Simulation summary

r²SCAN gives Pt3Cd [Pm-3m] a unit cell volume (Z = 1) of 64.24 Å³.
SevenNet-0 (machine-learned potential) gives SrNi2B2N [I4/mmm] a unit cell volume (12 atoms) of 138.3 Å³.
LDA gives Ca3SnSe4 [Pm-3m] a unit cell volume (8 atoms) of 199.3 Å³.
HSE06 gives TiCoIrSn [I-4m2] a unit cell volume (Z = 2) of 117.3 Å³ and a volume per atom of 14.67 Å³.
r2SCAN+rVV10 predicts that Ag6SbF12 [R-3] has a unit cell volume (hexagonal axes) of 877.8 Å³ and a number of atoms in the cell of 57.
r2SCAN+U gives Li3Cu4FeO8 [C2/m] a unit cell volume of 286.7 Å³ and a number of formula units Z of 2.
PBE gives TiSnTe4 [Imma] a unit cell volume (Z = 4) of 766.4 Å³.
r2SCAN+D3(BJ) gives C10H2F2O2S2 [C2/c] a unit cell volume of 1858 Å³, a number of atoms in the cell of 144 and a volume per atom of 12.91 Å³.